DFT-r2SCAN predicts that AlRu₂Sn (#123) has a nearest neighbours (Ru–Al) of 2.64 Å and a nearest neighbours (Ru–Sn) of 2.72 Å.